{"formula": "orthorhombic perovskite GaYO₃", "case": "Cr(Ga)", "xc": "r2SCAN with HSE06 band edges", "remark": "Its formation energy is below zero at every Fermi level, so either the crystal takes up this defect in bulk, or a competing phase that would limit it isn't listed", "emission width at 300 K (electron capture at charge +1) [eV]": 0.64}
{"formula": "rhombohedral FOSm", "case": "Mg on the Sm site", "xc": "r2SCAN with HSE06 band edges", "remark": "further charges may be stable", "emission width at 300 K (electron capture at charge 0) [eV]": 0.78}
{"formula": "Ge5Si11", "sg": "Cm", "case": "Si vacancy, site 2a at 1.0 0 0.5", "xc": "r2SCAN with HSE06 band edges", "emission width at 300 K (hole capture at charge -1) [eV]": 0.25}
{"formula": "Ag₂BaO₂", "sg": "I4₁/amd", "case": "N(O)", "xc": "r2SCAN with HSE06 band edges", "emission width at 300 K (hole capture at charge -1) [eV]": 0.39}